SnCs4Ge8 [#31] by r²SCAN -> magnetic moment 0.00 μB/formula unit
pyrochlore Re2Cd2O7 by WC (remark: other calculations of this phase find no net moment) -> total spin moment 0.74 μB/formula unit
RhCrHf2 [#123] by r²SCAN -> net moment 1.03 μB/formula unit
Ba2TeCl2 [#164] by r²SCAN -> magnetic moment 0.00 μB/formula unit